* wurtzite ZnTe in #186: PET-OMat-S (machine-learned potential) conventional cell volume (4 atoms) 118.3 Å³
* VSeTe in #156: LDA (remark: doubtful) volume of the unit cell 61.81 Å³, number of atoms in the cell 3
* FeB2O4 in P-1: r2SCAN+U unit cell volume 113.4 Å³, number of atoms in the cell 14
* RbAgCl₃ in #139: HSEsol conventional cell volume 523.6 Å³, number of atoms in the cell 20
* Ti₇Cl₁₆ in #58: r2SCAN+rVV10 volume of the conventional unit cell (Z = 2) 958.2 Å³
* Hg4S2SeTe in Amm2: PET-OMat-S+D3(BJ) (machine-learned potential) unit cell volume 465.1 Å³, number of formula units Z 2
* Na3LiTcO5 in P-1: r2SCAN cell volume (Z = 2) 222.2 Å³
* CuBiS₂ in #122: AM05 cell volume (Z = 4) 380.9 Å³
* AlNbO4 in P2/c: PBEsol cell volume V (12 atoms) 120.2 Å³
* CsNaCdS₂ in #119: r2SCAN volume of the conventional unit cell (10 atoms) 281.0 Å³
* NbAgGe₂ in #129: PET-OMat-S (machine-learned potential) cell volume V 138.0 Å³, number of formula units Z 2, volume per atom 17.25 Å³
* InGaPAs in #156: PET-OMat-S (machine-learned potential) volume of the conventional unit cell 100.6 Å³, number of atoms in the cell 4, volume per atom 25.14 Å³
* In₅GaN₆ in #156: LDA volume of the unit cell 175.2 Å³, number of formula units Z 1
* Ti₆GaC in #148: r2SCAN unit cell volume (hexagonal axes, Z = 3) 372.7 Å³
* VTaCO in #187: PBEsol unit cell volume (Z = 1) 46.05 Å³, volume per atom 11.51 Å³
* Ag₂ZnGeSe₄ in #82: LDA cell volume (16 atoms) 376.9 Å³
* Sn₂Ge₂O₇ in #2: r2SCAN unit-cell volume (44 atoms) 599.7 Å³
* Cs₂KInBr₄ in #10: LDA cell volume V (8 atoms) 301.2 Å³, volume per atom 37.65 Å³
* TiRu₂Te in #225: r2SCAN conventional cell volume 253.9 Å³, number of formula units Z 4
* CrNiO₃ in #148: r2SCAN cell volume (hexagonal axes) 281.5 Å³, number of formula units Z 6
* Cr₅B₃ in #140: PBE+D3 conventional cell volume (Z = 4) 286.4 Å³
* InGa₆As₇ in #160: PET-OMat-S+D3(BJ) (machine-learned potential) unit cell volume (hexagonal axes) 997.1 Å³, number of atoms in the cell 42, volume per atom 23.74 Å³
* Y₃Ni₂O₆ in #139: r2SCAN unit cell volume 261.1 Å³, number of atoms in the cell 22, volume per atom 11.87 Å³
* NaH2F3 in P-1: r2SCAN+rVV10 unit cell volume 123.5 Å³, number of atoms in the cell 12